Calculated properties

crystal & symmetry & system & functional & remark & result & measured \\
\hline
C$_2$H$_6$Zn & P2$_1$/c, No. 14 & - & HSE06+BSE & - & E$_b$ (lowest direct exciton) 1.377 eV; energy of the lowest optically active exciton 4.615 eV; n$_{BSE}$(589 nm) 1.850 & - \\
LaO$_4$Ta & I4$_1$/a, No. 88 & - & G0W0+BSE & doubtful & E$_b$ (lowest direct exciton) 0.856 eV; energy of the lowest optically active exciton 6.350 eV; n$_{BSE}$(589 nm) 2.058 & - \\
C$_2$GeO$_4$ & C2/c, No. 15 & - & HSE06+BSE & - & E$_b$ (lowest direct exciton) 1.856 eV & - \\
B$_2$CdO$_4$ & I4/m, No. 87 & uniaxially strained by -3.6% along [001], zero transverse strain & G0W0+BSE & - & E$_b$ (lowest direct exciton) 0.720 eV; n$_{BSE}$(589 nm) 1.792 & - \\
AsCl$_3$ & R$\bar{3}$, No. 148 & - & G0W0+BSE & - & E$_b$ (lowest direct exciton) 1.778 eV; energy of the lowest optically active exciton 4.940 eV; n$_{BSE}$(589 nm) 1.733 & - \\
SrP2O6 & C2/m & - & HSE06+BSE & - & E$_b$ (lowest direct exciton) 1.036 eV; energy of the lowest optically active exciton 5.880 eV; n$_{BSE}$(589 nm) 1.819 & SrP2O6 (amorphous): refractive index = 1.5614 (at 546 nm, metaphosphate glass) \\
SSn(1 0 0) slab & I4/m, No. 87 & 5.5 Å thick & HSE06+BSE & - & E$_b$ (lowest direct exciton) 0.846 eV; energy of the lowest optically active exciton 1.204 eV & - \\
S & P3$_2$21, No. 154 & biaxial ε$_∥$ = +1.5%, (11$\bar{2}$0) plane & G0W0+BSE & - & E$_b$ (lowest direct exciton) 0.824 eV; energy of the lowest optically active exciton 3.568 eV; n$_{BSE}$(589 nm) 2.371 & unstrained S (α, orthorhombic, Fddd): refractive index = 2.0377 (at 589 nm, orthorhombic) \\